PET-MAD-S 1.6 (machine-learned potential) predicts that Cu2HgSnS4 (I-4) has a unit cell volume of 341.1 Å³, a number of atoms in the cell of 16 and a volume per atom of 21.32 Å³.